LiGaS2 (Pna21), electrons by HSE06 with spin–orbit coupling => largest ratio of power factor to scattering time at room temperature with a thermopower of at least 100 μV/K in magnitude 2.5 ×10¹⁰ W/(m K² s)
Er$_{2}$NiAs$_{2}$ (P6$_{3}$/mmc), n-type conduction by r²SCAN with spin–orbit coupling (remark: The undoped crystal's own electrons and holes change the coefficient by 10 μV/K or more up to 10²¹ per cm³ at 300 K, up to 10²¹ at 600 K and up to 10²¹ at 900 K, and the second set's often at heavier doping and lower temperature too. Those values hang on the overlap, and on giving electrons and holes the same relaxation time. r2SCAN can close a real gap. In the DFT code and without spin-orbit coupling, HSE06 gives these bands no gap) => maximum S²σ/τ at room temperature 3.5 ×10¹⁰ W/(m K² s), maximum S²σ/τ at 600 K 8.8 ×10¹⁰ W/(m K² s), maximum S²σ/τ at 900 K 13 ×10¹⁰ W/(m K² s)
BaGaAlO$_{4}$ (C2), n-type conduction by r²SCAN with spin–orbit coupling => maximum S²σ/τ at room temperature 2.7 ×10¹⁰ W/(m K² s), maximum S²σ/τ at 600 K 7.4 ×10¹⁰ W/(m K² s), maximum S²σ/τ at 900 K 13 ×10¹⁰ W/(m K² s)
KCa$_{4}$(BO$_{3}$)$_{3}$ (Ama2), p-type carriers by r²SCAN with spin–orbit coupling (remark: The holes are so heavy that they may hop rather than move in bands, which the calculation assumes) => maximum S²σ/τ at room temperature 5.8 ×10¹⁰ W/(m K² s), maximum S²σ/τ at 600 K 5.6 ×10¹⁰ W/(m K² s), maximum S²σ/τ at 900 K 4.7 ×10¹⁰ W/(m K² s)
RbSr$_{4}$(BO$_{3}$)$_{3}$ (Ama2), p-type carriers by r²SCAN with spin–orbit coupling (remark: The holes are so heavy that they may hop rather than move in bands, which the calculation assumes) => maximum S²σ/τ at room temperature 4.2 ×10¹⁰ W/(m K² s), maximum S²σ/τ at 600 K 3.5 ×10¹⁰ W/(m K² s), maximum S²σ/τ at 900 K 3.0 ×10¹⁰ W/(m K² s)
SrCaGe (Pnma), p-type carriers by r²SCAN with spin–orbit coupling (remark: The undoped crystal's own electrons and holes change the coefficient by 10 μV/K or more up to 10¹⁸ per cm³ at 600 K and up to 10¹⁹ at 900 K, and the second set's often at heavier doping and lower temperature too. Those values, of which some even have their sign reversed, hang on the gap, and on giving electrons and holes the same relaxation time. r2SCAN usually makes a gap too narrow) => maximum S²σ/τ at room temperature 12 ×10¹⁰ W/(m K² s), maximum S²σ/τ at 600 K 22 ×10¹⁰ W/(m K² s), maximum S²σ/τ at 900 K 29 ×10¹⁰ W/(m K² s)
K$_{2}$AgAs (Cmcm), p-type carriers by HSE06 with spin–orbit coupling => maximum S²σ/τ at room temperature 12 ×10¹⁰ W/(m K² s), maximum S²σ/τ at 600 K 23 ×10¹⁰ W/(m K² s), maximum S²σ/τ at 900 K 31 ×10¹⁰ W/(m K² s)
AgAl$_{5}$Se$_{8}$ (P$\bar{4}$2m), n-type conduction by HSE06 with spin–orbit coupling => largest ratio of power factor to scattering time at room temperature with a thermopower of at least 100 μV/K in magnitude 4.5 ×10¹⁰ W/(m K² s), largest ratio of power factor to scattering time at 600 K with a thermopower of at least 100 μV/K in magnitude 23 ×10¹⁰ W/(m K² s)
Si2TeSe3 (Cm), electrons by HSE06 with spin–orbit coupling => maximum S²σ/τ at room temperature 3.8 ×10¹⁰ W/(m K² s), maximum S²σ/τ at 600 K 13 ×10¹⁰ W/(m K² s), maximum S²σ/τ at 900 K 25 ×10¹⁰ W/(m K² s)
Ca$_{3}$Al$_{2}$Si$_{2}$ (Immm), n-type conduction by r²SCAN with spin–orbit coupling (remark: The undoped crystal's own electrons and holes change the coefficient by 10 μV/K or more up to 10²¹ per cm³ at 300 K, up to 10²¹ at 600 K and up to 10²¹ at 900 K, and the second set's often at heavier doping and lower temperature too. Those values, of which some even have their sign reversed, hang on the overlap, and on giving electrons and holes the same relaxation time. r2SCAN can close a real gap. HSE06 gives these bands no gap) => maximum S²σ/τ at 900 K 0.27 ×10¹⁰ W/(m K² s)
Cu$_{2}$MgTiSe$_{4}$ (I$\bar{4}$2m), n-type conduction by HSE06 with spin–orbit coupling => maximum S²σ/τ at room temperature 8.0 ×10¹⁰ W/(m K² s), maximum S²σ/τ at 600 K 24 ×10¹⁰ W/(m K² s), maximum S²σ/τ at 900 K 35 ×10¹⁰ W/(m K² s)
Sr$_{5}$Te$_{4}$Se (I4/mmm), n-type conduction by r²SCAN with spin–orbit coupling => maximum S²σ/τ at room temperature 9.8 ×10¹⁰ W/(m K² s), maximum S²σ/τ at 600 K 26 ×10¹⁰ W/(m K² s), maximum S²σ/τ at 900 K 48 ×10¹⁰ W/(m K² s)